{"compound": "BaHfGeO5", "space_group": "C2/c", "method": "r²SCAN", "calculated band gap [eV]": 4.2}